compound  space group  theory  result
Mo2Co3Si4  Imm2  SevenNet-l3i5 (machine-learned potential)  unit cell volume 247.9 Å³; number of atoms in the cell 18; volume per atom 13.77 Å³
Zr6Zn2P  P-62m  r2SCAN  unit cell volume (Z = 1) 178.8 Å³
LiCu2AgO4  Pmm2  PBEsol  conventional cell volume (8 atoms) 89.26 Å³
BiRuTaO7  P1  r²SCAN+rVV10  cell volume (80 atoms) 1000 Å³
LaVO4  I4_1/a  PET-OMAD-S (machine-learned potential)  unit cell volume 325.3 Å³; number of atoms in the cell 24
KYIn2Cl6  R3  MACE-MPA-0 (machine-learned potential)  unit cell volume (hexagonal axes) 1057 Å³; number of formula units Z 3
Ti4AlGe  I422  PET-OMAD-S (machine-learned potential)  unit cell volume 192.9 Å³; number of formula units Z 2
MgNi2In  P63/mmc  r²SCAN+rVV10  volume of the unit cell (Z = 2) 118.7 Å³
EuNbO3  Pm-3m  PBEsol  unit cell volume 64.25 Å³; number of atoms in the cell 5; volume per atom 12.85 Å³
shandite-type Ni3Sn2S2  -  PBE  unit cell volume (hexagonal axes) 353.1 Å³; number of atoms in the cell 21
GeAs2Se4  R-3m  HSE06+D3  unit cell volume (hexagonal axes) 452.6 Å³; number of formula units Z 3
AgSn  Pm-3m  MACE-MPA-0 (machine-learned potential)  unit cell volume (2 atoms) 45.89 Å³
ZnAlInS2Te2  C2  PET-OMAD-S (machine-learned potential)  unit cell volume (Z = 2) 375.8 Å³
Ca2V2O7  C2/m  MACE-MPA-0 (machine-learned potential)  unit cell volume 340.2 Å³; number of formula units Z 2
Nb3Ru2CuSn3  Cc  r2SCAN  unit cell volume (36 atoms) 696.6 Å³; volume per atom 19.35 Å³
Tl2TiCl5  Pmmm  r²SCAN+U+rVV10  volume of the unit cell (Z = 1) 231.4 Å³